| crystal | space group | functional | remark | result |
|---|---|---|---|---|
| α′-CoFe | - | MEAM (force field) | - | unit-cell volume (Z = 1) 23.36 Å³ |
| F4 Mn1 Zn1 | No. 2 | r2SCAN | not the ground state | unit-cell volume (24 atoms) 289.2 Å³; volume per atom 12.05 Å³ |
| C14H14N4O6 | P-1 | HSE06+D3(BJ) | doubtful: the cell isn't fully relaxed | unit-cell volume (Z = 1) 341.2 Å³ |
| cristobalite-type germanium dioxide | No. 92 | PET-MAD-S 1.6 (machine-learned potential) | - | unit-cell volume (12 atoms) 176.4 Å³; volume per atom 14.70 Å³ |
| SnI2 | P3m1 | r2SCAN+rVV10 | - | unit-cell volume 366.0 Å³; number of formula units Z 3 |
| zirconium nitride | No. 194 | r2SCAN | - | unit-cell volume (8 atoms) 96.64 Å³; volume per atom 12.08 Å³ |
| Au8 Ba1 Sn3 Sr2 | No. 12 | r2SCAN | - | unit-cell volume 671.2 Å³; number of atoms in the cell 28 |
| zirconium dodecaboride | No. 225 | PET-OMat-S (machine-learned potential) | - | unit-cell volume (Z = 4) 405.9 Å³ |
| Ir1 Sb1 Te1 | No. 198 | r2SCAN+rVV10 | - | unit-cell volume (12 atoms) 265.1 Å³; volume per atom 22.09 Å³ |
| Al3 As4 Ga1 | No. 215 | PW91 | - | unit-cell volume 188.8 Å³; number of formula units Z 1 |
| LaHgCd | P63/mmc | PBEsol | - | unit-cell volume 151.1 Å³; number of atoms in the cell 6; volume per atom 25.18 Å³ |
| zinc tin antimonide | No. 43 | r2SCAN | - | unit-cell volume 1010 Å³; number of formula units Z 8 |
| Pt4AgCu5 | P4/mmm | EAM (force field) | - | unit-cell volume (10 atoms) 131.6 Å³; volume per atom 13.16 Å³ |
| Fe1 Sb3 Se1 Te3 Y8 | No. 166 | SevenNet-l3i5 (machine-learned potential) | - | unit-cell volume (hexagonal axes) 1407 Å³; number of atoms in the cell 48 |
| Sc2AgGa3 | Pmm2 | r2SCAN | - | unit-cell volume (Z = 1) 108.0 Å³ |
| Hg1 Te3 Zn2 | No. 119 | Stillinger-Weber (force field) | - | unit-cell volume (12 atoms) 360.8 Å³ |
| VTaNbC3 | I4mm | PBEsol | - | unit-cell volume 124.4 Å³; number of atoms in the cell 12; volume per atom 10.37 Å³ |
| Y3Ru2In | P4/mmm | HSE06 | - | unit-cell volume (6 atoms) 130.9 Å³ |
| zinc-blende gallium phosphide | No. 216 | PET-OMAD-S+D3(BJ) (machine-learned potential) | - | unit-cell volume (Z = 4) 156.3 Å³ |
| SiZrTa2O8 | P-4m2 | PBE | - | unit-cell volume (Z = 1) 129.7 Å³; volume per atom 10.81 Å³ |
| As4 Hf1 Mg2 Zr1 | No. 119 | r2SCAN | - | unit-cell volume (16 atoms) 330.2 Å³ |
| Hf1 O16 Si4 Ti1 Zr2 | No. 5 | MACE-MPA-0 (machine-learned potential) | - | unit-cell volume (48 atoms) 474.6 Å³ |
| Ag3 Ir1 Y4 | No. 166 | r2SCAN | - | unit-cell volume (hexagonal axes, Z = 3) 545.3 Å³ |
| Pd3 Rb2 S4 | No. 69 | PBE | - | unit-cell volume (Z = 4) 934.1 Å³ |
| beryllium silicon nitride | No. 115 | r2SCAN | - | unit-cell volume 33.16 Å³; number of atoms in the cell 4 |
| In1 Zr5 | No. 189 | PBEsol | - | unit-cell volume (6 atoms) 132.7 Å³; volume per atom 22.11 Å³ |
| As1 Bi4 Ga3 In2 | No. 160 | vdW-DF2 | - | unit-cell volume (hexagonal axes) 1136 Å³; number of formula units Z 3 |
| copper molybdate-III | - | r2SCAN | - | unit-cell volume 133.4 Å³; number of formula units Z 2 |
| Co4 Mn2 Sb1 Si1 | No. 166 | rVV10 | - | unit-cell volume (hexagonal axes) 301.6 Å³; number of formula units Z 3 |
| Au1 Cu4 Zr1 | No. 216 | r2SCAN+rVV10 | - | unit-cell volume (Z = 4) 327.3 Å³; volume per atom 13.64 Å³ |
| germanium ditelluride | No. 164 | optB86b-vdW | - | unit-cell volume (Z = 1) 82.92 Å³ |
| Bi2 Ca1 Li2 Na2 | No. 166 | r2SCAN | - | unit-cell volume (hexagonal axes, 21 atoms) 557.4 Å³ |